KWF6 (Imm2) was studied in r²SCAN+U, where its density equals 4.07 g/cm³ and its energy above competing phases equals 49 meV/atom.
dolomite-type BaTi(BO3)2 was studied in HSE06 hybrid DFT, where its electronic permittivity equals 3.51, its lowest optical vibration at Γ equals 91 cm⁻¹ and its highest vibration at Γ, with the longitudinal shift equals 1425 cm⁻¹.